compound	space group	method	remark	second-order elastic constant C46 [GPa]
Ag₂MgSr₈	C2/m	r²SCAN	elastically unstable	1.5